Computed values

Task: estimate the MACE-MPA-0 (machine-learned potential) result for Al₆Ni in Cmcm.
Answer: cell volume 428.8 Å³ and number of formula units Z 4